Computed values

Lu5Zr3Co16 (space group P-43m); DFT-r2SCAN; net magnetic moment 15.40 μB/formula unit
tetragonal Mn$_2$Ti$_3$N$_5$ (space group I4/mmm, No. 139); DFT-r2SCAN; magnetic moment 0.00 μB/formula unit
cubic LiHfPtAl (space group F-43m, No. 216); DFT-r2SCAN; magnetic moment per formula unit 0.00 μB
tetragonal KRh$_2$Zn$_2$B (space group P4/mmm, No. 123); DFT-r2SCAN; total magnetic moment 0.00 μB/formula unit